Simulation summary

Compound & Space group & System & Theory & Remark & Result \\
\hline
spinel tin(IV) nitride(211) surface & - & terminated by half a plane of Sn2N4 over N & r²SCAN & - & surface formation energy 1.68 J/m^2 \\
Tb2Ru2O7 (terbium ruthenate) & #227 & - & r²SCAN & - & average spin moment ms per Ru site including the moments it induces 1.86 μB \\
LaZnPO & #129 & - & r2SCAN with independent particles and HSE06's gap & - & variation of the optical absorption onset with polarisation 0.52 eV; electronic contribution to the relative permittivity at the independent-particle level 7.99; theoretical maximum solar cell efficiency for a film 500 nm thick 6.0 %; absorption coefficient at 589 nm 0.07 per μm \\
RbTcF6 & #225 & +3% (110) biaxial strain & r²SCAN & without LO-TO splitting & ω_max(Γ) 666 cm^-1 \\
UCo & #199 & - & r²SCAN & - & interband ε2 at 3 eV 29; interband ε2 at 5 eV 13 \\
BaPbTe2 & #160 & - & PET-MAD-S 1.6 (machine-learned potential) & - & compression modulus 34 GPa \\
TlGe2Se4 & #8 & - & r2SCAN+rVV10 & - & Tl 6s orbital occupancy per atom 1.9; barycentre of the filled part of the Tl 6s band referenced to the valence band edge Ev -4.20 eV; Tl 6p orbital occupancy per atom 0.9; Ge 4s orbital occupancy per atom 1.4; barycentre of the filled part of the Ge 4s band referenced to the valence band edge Ev -8.86 eV; Ge 4p orbital occupancy per atom 2.2 \\
RhTi3Se6 & #148 & - & r²SCAN & - & modulus of elasticity in shear 48.4 GPa; modulus of elasticity 119 GPa; Poisson's ratio σ 0.23; theoretical density 6.03 g/cm³; bulk modulus −V(∂P/∂V) 72.9 GPa; Ranganathan–Ostoja-Starzewski anisotropy index 0.07 \\
Pt3Pd & I4/mmm & +1.5% biaxial strain in the (001) plane & r²SCAN & - & DOS within ~0.2 eV of EF 1.690 states/eV per atom; Fermi velocity averaged over the Fermi surface 3.034 10⁵ m/s; elastic strain energy 3.163 meV per atom; mean in-plane stress (negative in compression) 2.201 GPa \\
Y2Sc2Te3Se2S2 & #2 & temperature: 600, bands: hse06, carriers: holes, doping: 19 & strained cells' levels (r2SCAN, without spin-orbit coupling) & - & hole deformation potential 6.6 eV \\
HfO2 & Pca21 & Si on Hf's site next to a vacancy of Hf & HSE06 & the host may rearrange around Si_Hf–v_Hf(0); v_Hf(0) can rearrange into a lower defect; the host may rearrange around v_Hf(0); v_Hf can rearrange into a lower defect & complex binding energy for Fermi level at the host's own trapped hole's level (positive = bound) 0.61 eV; complex binding energy for neutral defects (positive = bound) 1.28 eV \\
La2PtPd(11-20) surface & #166 & 4.2 Å thick film & HSE06 & - & vacuum work function 3.20 eV \\